Simulation summary

[r2SCAN+SOC] Ta4SiSe8 (space group F-43m, cubic): unit-cell volume = 1125 Å³, number of formula units Z = 4, volume per atom = 21.64 Å³
[PET-OMAD-S (machine-learned potential)] ZrSnO4 (space group I-4m2, tetragonal): unit cell volume = 168.8 Å³, number of atoms in the cell = 12
[PBEsol] CdMn2O4 (space group Imma, orthorhombic): volume of the conventional unit cell (28 atoms) = 319.0 Å³, volume per atom = 11.39 Å³
[r²SCAN] Ba7H12F2 (space group P-6): volume of the unit cell = 382.4 Å³, number of formula units Z = 1, volume per atom = 18.21 Å³
[r²SCAN] HgZn4Se3Te2 (space group Imm2): unit cell volume = 524.9 Å³, number of formula units Z = 2
[PBEsol] Zr2GeSiO8 (space group I-4, tetragonal): unit cell volume = 242.5 Å³, number of formula units Z = 2
[r2SCAN+D4] Si2CN2H2 (space group Aea2): cell volume (Z = 4) = 252.0 Å³
[SevenNet-l3i5 (machine-learned potential)] Eu4Bi2O (space group I4/mmm, tetragonal): cell volume V = 420.1 Å³, number of atoms in the cell = 14
[PBEsol] In3BP2Sb2 (space group Cm, monoclinic): unit cell volume (Z = 2) = 403.1 Å³
[r²SCAN] Ba3RhI3 (space group I4_132, cubic): volume of the conventional unit cell = 2457 Å³, number of atoms in the cell = 56
[r2SCAN+SOC] Ir2Rh2Cu (space group Cm, monoclinic): unit cell volume (Z = 2) = 135.6 Å³, volume per atom = 13.56 Å³
[r2SCAN+rVV10] Rb2InGe4As7 (space group Cm, monoclinic): unit cell volume (Z = 2) = 772.2 Å³
[PBEsol] ZrNbWPd (space group Immm, orthorhombic): volume of the conventional unit cell (16 atoms) = 270.9 Å³, volume per atom = 16.93 Å³
[r²SCAN] CoNi2Pt3Al6 (space group Pm, monoclinic): conventional cell volume (Z = 1) = 156.6 Å³, volume per atom = 13.05 Å³
[r2SCAN+rVV10] Ti5S8 (space group Pm, monoclinic): unit cell volume (13 atoms) = 234.8 Å³
[vdW-DF-C09] InAl2C (space group P6_3/mmc, hexagonal): unit cell volume (Z = 2) = 119.8 Å³, volume per atom = 14.98 Å³